r2SCAN predicts that intermetallic MnCu2Ga (Fm-3m) has a unit cell volume of 207.0 Å³ and a number of formula units Z of 4.
r2SCAN predicts that magnesium silver germanide (Mg4Ag3Ge) (R-3m) has a cell volume V (hexagonal axes, Z = 3) of 437.8 Å³.
WC gives Ti2AlN MAX phase a conventional cell volume (Z = 2) of 103.5 Å³.
r2SCAN+rVV10 gives sodium cadmium arsenide (NaCdAs) (Pnma) a cell volume V (Z = 4) of 267.2 Å³ and a volume per atom of 22.27 Å³.
PET-MAD-S 1.6 (machine-learned potential) predicts that beta-Si3N4 has a unit cell volume (14 atoms) of 145.5 Å³.
r2SCAN predicts that zinc-blende ScN has a cell volume of 115.6 Å³ and a number of atoms in the cell of 8.
r2SCAN predicts that Co3Ni (R-3m) has a volume of the unit cell (hexagonal axes, Z = 3) of 128.0 Å³.
r2SCAN gives rhodium sulfide (Rh2S3) (R-3) a unit cell volume (hexagonal axes, Z = 6) of 521.1 Å³.